Computed values

AsGeTe (Pnna) | r²SCAN+rVV10 | lattice vibrational free energy at 50 K: 26 meV atom⁻¹ | lattice vibrational free energy at 100 K: 20 meV atom⁻¹ | lattice vibrational free energy at 200 K: -5 meV atom⁻¹ | lattice vibrational free energy at 298 K: -40 meV atom⁻¹ | lattice vibrational free energy at 600 K: -193 meV atom⁻¹ | lattice vibrational free energy at 1000 K: -455 meV atom⁻¹
rock-salt europium monotelluride | r²SCAN+rVV10 | lattice vibrational free energy at 50 K: 15 meV atom⁻¹ | lattice vibrational free energy at 100 K: 7 meV atom⁻¹ | lattice vibrational free energy at 200 K: -24 meV atom⁻¹ | lattice vibrational free energy at 298 K: -68 meV atom⁻¹ | lattice vibrational free energy at 600 K: -246 meV atom⁻¹ | lattice vibrational free energy at 1000 K: -543 meV atom⁻¹
K2Na2CeO4 (C2/m) | DFT-r2SCAN | lattice vibrational free energy at 50 K: 44 meV atom⁻¹ | lattice vibrational free energy at 100 K: 42 meV atom⁻¹ | lattice vibrational free energy at 200 K: 29 meV atom⁻¹ | lattice vibrational free energy at 298 K: 7 meV atom⁻¹ | lattice vibrational free energy at 600 K: -103 meV atom⁻¹ | lattice vibrational free energy at 1000 K: -307 meV atom⁻¹
O4TaV (P2/c) | r²SCAN+U | lattice vibrational free energy at 50 K: 72 meV atom⁻¹ | lattice vibrational free energy at 100 K: 71 meV atom⁻¹ | lattice vibrational free energy at 200 K: 63 meV atom⁻¹ | lattice vibrational free energy at 298 K: 49 meV atom⁻¹ | lattice vibrational free energy at 600 K: -29 meV atom⁻¹ | lattice vibrational free energy at 1000 K: -188 meV atom⁻¹
MoO12Y6 (R-3) | DFT-r2SCAN | lattice vibrational free energy at 50 K: 62 meV atom⁻¹ | lattice vibrational free energy at 100 K: 61 meV atom⁻¹ | lattice vibrational free energy at 200 K: 52 meV atom⁻¹ | lattice vibrational free energy at 298 K: 35 meV atom⁻¹ | lattice vibrational free energy at 600 K: -54 meV atom⁻¹ | lattice vibrational free energy at 1000 K: -227 meV atom⁻¹
AuCdRbS2 (Pcca) | r²SCAN+rVV10 | lattice vibrational free energy at 50 K: 24 meV atom⁻¹ | lattice vibrational free energy at 100 K: 16 meV atom⁻¹ | lattice vibrational free energy at 200 K: -13 meV atom⁻¹ | lattice vibrational free energy at 298 K: -53 meV atom⁻¹ | lattice vibrational free energy at 600 K: -218 meV atom⁻¹ | lattice vibrational free energy at 1000 K: -497 meV atom⁻¹
La4OSe6V (P6_3mc) | DFT-r2SCAN | lattice vibrational free energy at 50 K: 26 meV atom⁻¹ | lattice vibrational free energy at 100 K: 21 meV atom⁻¹ | lattice vibrational free energy at 200 K: -2 meV atom⁻¹ | lattice vibrational free energy at 298 K: -37 meV atom⁻¹ | lattice vibrational free energy at 600 K: -185 meV atom⁻¹ | lattice vibrational free energy at 1000 K: -441 meV atom⁻¹
BaSc2S4 (Pnma) | DFT-r2SCAN | lattice vibrational free energy at 50 K: 37 meV atom⁻¹ | lattice vibrational free energy at 100 K: 35 meV atom⁻¹ | lattice vibrational free energy at 200 K: 20 meV atom⁻¹ | lattice vibrational free energy at 298 K: -6 meV atom⁻¹ | lattice vibrational free energy at 600 K: -125 meV atom⁻¹ | lattice vibrational free energy at 1000 K: -343 meV atom⁻¹
NaSbO3 (Fd-3m) | DFT-r2SCAN | lattice vibrational free energy at 50 K: 65 meV atom⁻¹ | lattice vibrational free energy at 100 K: 64 meV atom⁻¹ | lattice vibrational free energy at 200 K: 54 meV atom⁻¹ | lattice vibrational free energy at 298 K: 37 meV atom⁻¹ | lattice vibrational free energy at 600 K: -53 meV atom⁻¹ | lattice vibrational free energy at 1000 K: -227 meV atom⁻¹
type-II clathrate elemental silicon (Fd-3m) | DFT-r2SCAN | lattice vibrational free energy at 50 K: 61 meV atom⁻¹ | lattice vibrational free energy at 100 K: 60 meV atom⁻¹ | lattice vibrational free energy at 200 K: 51 meV atom⁻¹ | lattice vibrational free energy at 298 K: 36 meV atom⁻¹ | lattice vibrational free energy at 600 K: -51 meV atom⁻¹ | lattice vibrational free energy at 1000 K: -221 meV atom⁻¹
Cr2N6Sr5 (C2/c) | DFT-r2SCAN | lattice vibrational free energy at 50 K: 55 meV atom⁻¹ | lattice vibrational free energy at 100 K: 52 meV atom⁻¹ | lattice vibrational free energy at 200 K: 39 meV atom⁻¹ | lattice vibrational free energy at 298 K: 17 meV atom⁻¹ | lattice vibrational free energy at 600 K: -87 meV atom⁻¹ | lattice vibrational free energy at 1000 K: -282 meV atom⁻¹
beta-disilver telluride (P2_1/c) | DFT-r2SCAN | lattice vibrational free energy at 50 K: 13 meV atom⁻¹ | lattice vibrational free energy at 100 K: 3 meV atom⁻¹ | lattice vibrational free energy at 200 K: -33 meV atom⁻¹ | lattice vibrational free energy at 298 K: -80 meV atom⁻¹ | lattice vibrational free energy at 600 K: -270 meV atom⁻¹ | lattice vibrational free energy at 1000 K: -583 meV atom⁻¹
orthorhombic BaCu2Se2 | DFT-r2SCAN | lattice vibrational free energy at 50 K: 20 meV atom⁻¹ | lattice vibrational free energy at 100 K: 14 meV atom⁻¹ | lattice vibrational free energy at 200 K: -13 meV atom⁻¹ | lattice vibrational free energy at 298 K: -51 meV atom⁻¹ | lattice vibrational free energy at 600 K: -213 meV atom⁻¹ | lattice vibrational free energy at 1000 K: -488 meV atom⁻¹
CoMn2Sb (Imm2) | DFT-r2SCAN | lattice vibrational free energy at 50 K: 27 meV atom⁻¹ | lattice vibrational free energy at 100 K: 22 meV atom⁻¹ | lattice vibrational free energy at 200 K: 1 meV atom⁻¹ | lattice vibrational free energy at 298 K: -31 meV atom⁻¹ | lattice vibrational free energy at 600 K: -174 meV atom⁻¹ | lattice vibrational free energy at 1000 K: -424 meV atom⁻¹
Co2LiO4 (P2/m) | r²SCAN+U | lattice vibrational free energy at 50 K: 80 meV atom⁻¹ | lattice vibrational free energy at 100 K: 80 meV atom⁻¹ | lattice vibrational free energy at 200 K: 75 meV atom⁻¹ | lattice vibrational free energy at 298 K: 64 meV atom⁻¹ | lattice vibrational free energy at 600 K: -2 meV atom⁻¹ | lattice vibrational free energy at 1000 K: -144 meV atom⁻¹
BaLu2O4 (Pnma) | DFT-r2SCAN | lattice vibrational free energy at 50 K: 50 meV atom⁻¹ | lattice vibrational free energy at 100 K: 48 meV atom⁻¹ | lattice vibrational free energy at 200 K: 35 meV atom⁻¹ | lattice vibrational free energy at 298 K: 13 meV atom⁻¹ | lattice vibrational free energy at 600 K: -93 meV atom⁻¹ | lattice vibrational free energy at 1000 K: -291 meV atom⁻¹
Cr2HfS4 (C2/m) | DFT-r2SCAN | lattice vibrational free energy at 50 K: 39 meV atom⁻¹ | lattice vibrational free energy at 100 K: 37 meV atom⁻¹ | lattice vibrational free energy at 200 K: 22 meV atom⁻¹ | lattice vibrational free energy at 298 K: -2 meV atom⁻¹ | lattice vibrational free energy at 600 K: -119 meV atom⁻¹ | lattice vibrational free energy at 1000 K: -332 meV atom⁻¹
BaFeN2 (Cmce) | DFT-r2SCAN | lattice vibrational free energy at 50 K: 57 meV atom⁻¹ | lattice vibrational free energy at 100 K: 54 meV atom⁻¹ | lattice vibrational free energy at 200 K: 41 meV atom⁻¹ | lattice vibrational free energy at 298 K: 19 meV atom⁻¹ | lattice vibrational free energy at 600 K: -86 meV atom⁻¹ | lattice vibrational free energy at 1000 K: -281 meV atom⁻¹
C3H9AlCl3P (P2_1/m) | r²SCAN+rVV10 | lattice vibrational free energy at 50 K: 192 meV atom⁻¹ | lattice vibrational free energy at 100 K: 189 meV atom⁻¹ | lattice vibrational free energy at 200 K: 180 meV atom⁻¹ | lattice vibrational free energy at 298 K: 165 meV atom⁻¹ | lattice vibrational free energy at 600 K: 96 meV atom⁻¹ | lattice vibrational free energy at 1000 K: -35 meV atom⁻¹
Cu2CdSnTeSe3 (Cm) | r²SCAN+rVV10 | lattice vibrational free energy at 50 K: 23 meV atom⁻¹ | lattice vibrational free energy at 100 K: 16 meV atom⁻¹ | lattice vibrational free energy at 200 K: -10 meV atom⁻¹ | lattice vibrational free energy at 298 K: -47 meV atom⁻¹ | lattice vibrational free energy at 600 K: -205 meV atom⁻¹ | lattice vibrational free energy at 1000 K: -475 meV atom⁻¹
BaO4SrTi (I4mm) | DFT-r2SCAN | lattice vibrational free energy at 50 K: 53 meV atom⁻¹ | lattice vibrational free energy at 100 K: 50 meV atom⁻¹ | lattice vibrational free energy at 200 K: 38 meV atom⁻¹ | lattice vibrational free energy at 298 K: 17 meV atom⁻¹ | lattice vibrational free energy at 600 K: -85 meV atom⁻¹ | lattice vibrational free energy at 1000 K: -279 meV atom⁻¹
FMn3O12Sr5 (P6_3/m) | r²SCAN+U | lattice vibrational free energy at 50 K: 61 meV atom⁻¹ | lattice vibrational free energy at 100 K: 58 meV atom⁻¹ | lattice vibrational free energy at 200 K: 45 meV atom⁻¹ | lattice vibrational free energy at 298 K: 24 meV atom⁻¹ | lattice vibrational free energy at 600 K: -77 meV atom⁻¹ | lattice vibrational free energy at 1000 K: -268 meV atom⁻¹
B2 HfCo (Pm-3m) | DFT-r2SCAN | lattice vibrational free energy at 50 K: 28 meV atom⁻¹ | lattice vibrational free energy at 100 K: 24 meV atom⁻¹ | lattice vibrational free energy at 200 K: 4 meV atom⁻¹ | lattice vibrational free energy at 298 K: -27 meV atom⁻¹ | lattice vibrational free energy at 600 K: -165 meV atom⁻¹ | lattice vibrational free energy at 1000 K: -408 meV atom⁻¹
F2HfO6P2 (P-3m1) | r²SCAN+rVV10 | lattice vibrational free energy at 50 K: 90 meV atom⁻¹ | lattice vibrational free energy at 100 K: 88 meV atom⁻¹ | lattice vibrational free energy at 200 K: 78 meV atom⁻¹ | lattice vibrational free energy at 298 K: 61 meV atom⁻¹ | lattice vibrational free energy at 600 K: -21 meV atom⁻¹ | lattice vibrational free energy at 1000 K: -181 meV atom⁻¹